DFT results

Formula  Symmetry  Method  Result
GaPt<sub>2</sub>Pd<sub>4</sub>  P1, #1  DFT-r2SCAN  mean Bader charge (Pd) -0.06 e; mean Bader charge (Pt) -0.27 e; mean Bader charge (Ga) 0.80 e
AgSr<sub>2</sub>Ba<sub>8</sub>  C2/m, #12  DFT-r2SCAN  mean Bader charge (Ba) 0.30 e; mean Bader charge (Sr) -0.44 e; mean Bader charge (Ag) -1.55 e
Ni<sub>6</sub>SiSe<sub>2</sub>  I4mm, #107  DFT-r2SCAN  mean Bader charge (Ni) 0.07 e; mean Bader charge (Si) 0.47 e; mean Bader charge (Se) -0.44 e
CrSc<sub>2</sub>B<sub>6</sub>  Pbam, #55  DFT-r2SCAN  mean Bader charge (Sc) 1.64 e; mean Bader charge (Cr) 0.88 e; mean Bader charge (B) -0.69 e
Al<sub>2</sub>MnI<sub>2</sub>Br<sub>6</sub>  C2/m, #12  r²SCAN+U+rVV10  mean Bader charge (Mn) 1.36 e; mean Bader charge (Al) 2.31 e; mean Bader charge (I) -0.71 e; mean Bader charge (Br) -0.76 e
beta-lanthanum scandium borate  -  DFT-r2SCAN  mean Bader charge (La) 2.26 e; mean Bader charge (Sc) 2.18 e; mean Bader charge (B) 2.42 e; mean Bader charge (O) -1.54 e
PuCuKTeS<sub>2</sub>  P2<sub>1</sub>/m, #11  r²SCAN+rVV10  mean Bader charge (K) 0.82 e; mean Bader charge (Cu) 0.26 e; mean Bader charge (Pu) 1.85 e; mean Bader charge (Te) -0.61 e; mean Bader charge (S) -1.16 e
InMnTlF<sub>6</sub>  P-31c, #163  r²SCAN+U  mean Bader charge (Tl) 0.93 e; mean Bader charge (Mn) 1.65 e; mean Bader charge (In) 2.18 e; mean Bader charge (F) -0.79 e
Al<sub>7</sub>Ag<sub>4</sub>  Cm, #8  DFT-r2SCAN  mean Bader charge (Ag) -0.84 e; mean Bader charge (Al) 0.48 e
PdLaAs<sub>2</sub>  Cmcm, #63  DFT-r2SCAN  mean Bader charge (La) 1.65 e; mean Bader charge (Pd) -0.44 e; mean Bader charge (As) -0.61 e
AlGaCu<sub>2</sub>La  I-4m2, #119  DFT-r2SCAN  mean Bader charge (La) 1.53 e; mean Bader charge (Cu) -1.12 e; mean Bader charge (Ga) -0.31 e; mean Bader charge (Al) 1.02 e
Cu<sub>2</sub>Ca<sub>2</sub>Ge  C2/c, #15  DFT-r2SCAN  mean Bader charge (Ca) 1.32 e; mean Bader charge (Cu) -0.69 e; mean Bader charge (Ge) -1.26 e
NiMnZr<sub>4</sub>As<sub>2</sub>  Pm, #6  DFT-r2SCAN  mean Bader charge (Zr) 1.38 e; mean Bader charge (Mn) -0.95 e; mean Bader charge (Ni) -1.38 e; mean Bader charge (As) -1.60 e
MnCuLa<sub>2</sub>Sr<sub>2</sub>O<sub>8</sub>  Pmmm, #47  r²SCAN+U  mean Bader charge (Sr) 1.58 e; mean Bader charge (La) 2.11 e; mean Bader charge (Cu) 1.29 e; mean Bader charge (Mn) 1.86 e; mean Bader charge (O) -1.32 e
Al<sub>3</sub>Ag<sub>2</sub>Ca<sub>2</sub>  C2/m, #12  DFT-r2SCAN  mean Bader charge (Ca) 1.34 e; mean Bader charge (Ag) -1.61 e; mean Bader charge (Al) 0.18 e
Zn<sub>9</sub>Ru<sub>2</sub>Y<sub>3</sub>  Immm, #71  DFT-r2SCAN  mean Bader charge (Y) 1.66 e; mean Bader charge (Ru) -0.93 e; mean Bader charge (Zn) -0.35 e
In<sub>6</sub>PdBa  P4/mmm, #123  DFT-r2SCAN  mean Bader charge (Ba) 1.22 e; mean Bader charge (Pd) -0.86 e; mean Bader charge (In) -0.06 e
InPdZr  P6<sub>3</sub>/mmc, #194  DFT-r2SCAN  mean Bader charge (Zr) 1.23 e; mean Bader charge (Pd) -1.13 e; mean Bader charge (In) -0.09 e
Nb<sub>2</sub>CoSe<sub>4</sub>S<sub>2</sub>  C2/m, #12  r²SCAN+rVV10  mean Bader charge (Co) 0.55 e; mean Bader charge (Nb) 1.71 e; mean Bader charge (Se) -0.61 e; mean Bader charge (S) -0.77 e
Sr<sub>3</sub>Sb  Pnma, #62  r²SCAN+rVV10  mean Bader charge (Sr) 0.76 e; mean Bader charge (Sb) -2.28 e
CuSr<sub>2</sub>Ba<sub>2</sub>  P4/mmm, #123  DFT-r2SCAN  mean Bader charge (Ba) 0.46 e; mean Bader charge (Sr) 0.60 e; mean Bader charge (Cu) -2.11 e
Ca5GeBi2  Pnma  r²SCAN+rVV10  mean Bader charge (Ca) 1.35 e; mean Bader charge (Ge) -2.55 e; mean Bader charge (Bi) -2.10 e
AuPdNi<sub>4</sub>  F-43m, #216  DFT-r2SCAN  mean Bader charge (Ni) 0.10 e; mean Bader charge (Pd) -0.10 e; mean Bader charge (Au) -0.32 e
LaRu2IrB2  Cmmm  DFT-r2SCAN  mean Bader charge (La) 1.43 e; mean Bader charge (Ru) -0.22 e; mean Bader charge (Ir) -0.61 e; mean Bader charge (B) -0.19 e